First-principles data

GGA-PBEsol run on Al3C2GaO2 [Fmm2, #42], -1.6% [010] uniaxial strain (remark: doubtful) finished: static εr = 12.5
r²SCAN run on Cd5ZnS2Te4 [Pm], neutral S vacancy (site 2 of 2), 24-atom cell finished: average outward breathing displacement of the defect's nearest neighbours = -0.215 Å, maximum host-atom displacement Δr_max = 0.729 Å
r²SCAN run on MoRh5 [Cmmm] finished: real part of the dielectric function at 633 nm = -25, Im(ε) at 633 nm = 49
r²SCAN run on O6Pb2TiZr [I4mm, #107] finished: average Bader volume per Pb atom = 20.3 Å^3, average Bader volume per Zr atom = 10.1 Å^3, average Bader volume per Ti atom = 7.0 Å^3, average Bader volume per O atom = 13.0 Å^3
r2SCAN with HSE06 band edges run on CsCa(N3)3·H2O [P-1], Cs vacancy (remark: further charges may be stable) finished: number of unpaired electrons per defect of charge 0 = 1, number of unpaired electrons per defect of charge -1 = 0.00
r²SCAN run on Ca2N8Si5 [P21, #4] finished: K = 143 GPa
r²SCAN run on AlInPb2S5 [Cmc21, #36] finished: mean atoms-in-molecules (AIM) charge on Pb = 1.12 e, mean atoms-in-molecules (AIM) charge on In = 1.43 e, mean atoms-in-molecules (AIM) charge on Al = 2.34 e, mean atoms-in-molecules (AIM) charge on S = -1.20 e
r²SCAN run on HSnTi3 [Pm-3m, #221] finished: ε2^inter(3 eV) = 9.2, ε2^inter(5 eV) = 8.1
r2SCAN+rVV10 run on AsBa4OP [Cmcm, #63] (remark: has imaginary modes; without LO-TO splitting) finished: top zone-centre optical mode = 411 cm-1
r²SCAN run on Ge5Ru3Y2 [Ibam, #72] finished: ε2^inter(3 eV) = 15, ε2^inter(5 eV) = 11
r²SCAN run on CoGa6O [P2, #3] finished: crystallographic density Dx = 6.72 g cm⁻³, ΔE vs. competing phases = 130 meV per atom, cohesive energy per atom = 3.48 eV atom⁻¹, D(EF) = 0.24 per eV per atom
SevenNet-l3i5 (machine-learned potential) run on CuSr [R-3m, #166], -1% [0001] uniaxial strain finished: strain energy per atom = 0.262 meV per atom, uniaxial stress (+ tensile, − compressive) = -0.266 GPa
r2SCAN+rVV10 run on amorphous HfO2-SiO2-ZrO2 (27 mol% SiO2 and 19 mol% ZrO2, balance HfO2) (remark: a learned potential made the glass; this method failed its lab check; its conductivities tend to be low) finished: κAF(100 K) = 0.357 W/(m·K), κAF(150 K) = 0.488 W/(m·K), κAF(200 K) = 0.587 W/(m·K), κAF(250 K) = 0.659 W/(m·K), κAF(400 K) = 0.782 W/(m·K), κAF(500 K) = 0.823 W/(m·K)
GGA-PBEsol run on Ba2FePbO6 [Fm-3m], at 3 GPa (remark: not the ground state) finished: density of states N(E) averaged over approximately EF ± 0.2 eV = 0.149 states/eV per atom, spin polarization near EF = -43.22 %, maximum local spin moment = 2.590 Bohr magnetons
r2SCAN+rVV10 run on CuIn2SSe3 [P1, #1] (remark: metallic, and in good metals electrons carry most of the heat) finished: K/G = 2.89, longitudinal speed of sound = 3.29 km/s, vt = 1.60 km/s, average speed of sound = 1.80 km/s, Debye temperature TD = 183 K, minimum lattice thermal conductivity = 0.42 W/(m·K)
r²SCAN run on Sr3Al2Si4 [C2/m] finished: stiffness coefficient c44 = 41.9 GPa, stiffness coefficient c55 = 41.3 GPa, stiffness coefficient c66 = 41.4 GPa, stiffness coefficient c15 = -13.8 GPa, stiffness coefficient c25 = -13.5 GPa, stiffness coefficient c35 = -14.1 GPa